Within r²SCAN, NaHoP2O7 (P21/c) is found to have a mean Bader charge (Na) of 0.90 e, a mean Bader charge (Ho) of 2.34 e, a mean Bader charge (P) of 3.89 e and a mean Bader charge (O) of -1.57 e.
a Ni3Si(100)/Ag2SiS3(001) stack was studied in r2SCAN+rVV10 with HSE06 band edges (remark: this method failed a lab check: a barrier's change between two metals on one substrate), where its electron barrier equals 1.21 eV and its hole barrier equals 1.30 eV.
Within r²SCAN, SrLaScO4 (Cmc2_1) (remark: has imaginary modes; without LO-TO splitting) is found to have a top optical phonon of 739 cm⁻¹.
TaPd5Zn (P4/mmm) was studied in r²SCAN, where its states at Fermi level with spin-orbit coupling equals 0.19 per eV per atom.
Within r²SCAN, SrTiO3(121) surface (Imma) (O termination above SrTiO, from the bulk band edges) is found to have a surface electron affinity of 4.1 eV. Experimentally, SrTiO3 (perovskite, Pm-3m) has a surface electron affinity of 4.1 eV.
Within r2SCAN+U, FeSc2PuO8 (Cmmm) is found to have a sizes of spin moments (with spin-orbit coupling, Fe) of 3.93 μB and a sizes of spin moments (with spin-orbit coupling, Pu) of 1.11 μB.
The (001) surface of PrTiN2 (Pmmn) was studied in r²SCAN (remark: on (001), with the saddle 0.48 eV below the gas), where its barrier to splitting gaseous NH3 in r2SCAN equals 0.00 eV.
Within r2SCAN+D3(BJ), VTeI (P21/m) is found to have an energy of formation of -0.7 eV per atom.
Na4AlV3O8 (C2/m) was studied in r2SCAN+U, where its hole mass (at 4° from a) equals 2.3 m_e, its hole mass (along b) equals 3.2 m_e and its hole mass (at 4° from the normal to the ab plane) equals 22 m_e.
Within r²SCAN, HfZr5Ru4 (P4/mmm) is found to have a mean Bader charge (Hf) of -0.28 e, a mean Bader charge (Zr) of 1.33 e and a mean Bader charge (Ru) of -1.59 e.
TiNi6Cu (P4/mmm) was studied in r²SCAN, where its unscreened plasma energy of free electrons equals 3.99 eV, its least unscreened plasma energy over polarisations equals 3.87 eV, its lowest plasmon equals 11.47 eV, its plasmonic quality −ε1/ε2 at 633 nm equals 0.27, its sunlight absorbed by an opaque piece equals 34 % and its daylight through a 10 nm film equals 13 %.
Within r2SCAN+rVV10, a TaN(100) contact to 1L-MoTe2 is found to have a spacing of 2.88 Å, a work function of the contact of 3.08 eV and a change of vacuum level on adding the sheet of 1.06 eV.
Within a learned potential, at 300 K with vibrations, on a structure that the potential relaxed and DFT didn't, AsTe (Fm-3m) is found to have a volume at 300 K with vibrations by a learned potential of 25.49 Å³ per atom.
Within r2SCAN with HSE06 band edges, interstitial Ga in Ga3AlP4 (I-42m) is found to have a unpaired electrons (charge +3) of 0.00, a unpaired electrons (charge +2) of 1 and a unpaired electrons (charge +1) of 0.00.
Within r²SCAN, RuSbAs (Pmn2_1) (temp. 300 K) is found to have a frequency below which heat is carried (50%) of 89 cm-1 and a frequency below which heat is carried (90%) of 179 cm-1.
Within MACE-MPA-0 (machine-learned potential), Ba2YZrO6 (C2/m) (+2.4% biaxial strain in the (001) plane, other dimensions held) (remark: without LO-TO splitting) is found to have a top optical phonon of 628 cm⁻¹.